First-principles data

CoAuInSb [P2/m] by r²SCAN => conventional cell volume (8 atoms) 157.9 Å³, volume per atom 19.74 Å³
Cm2CBr2 [P-3m1] by r2SCAN+rVV10 => cell volume V (5 atoms) 124.7 Å³
thionyl fluoride [Pca21] by HSE06+D3 => unit cell volume (Z = 4) 278.7 Å³
Ni3Pt [P63/mmc] by EAM (force field) => cell volume V 91.41 Å³, number of atoms in the cell 8
ZrPd2Zn [Pmma] by r²SCAN => unit-cell volume 257.1 Å³, number of atoms in the cell 16
PbSnCS [R3m] by DFT-LDA => cell volume V (hexagonal axes, 12 atoms) 280.3 Å³, volume per atom 23.36 Å³
MgS [F-43m] by GGA-PBEsol => volume of the unit cell 180.2 Å³, number of atoms in the cell 8
cubic mercury(II) fluoride by r2SCAN+D4 => cell volume (12 atoms) 169.6 Å³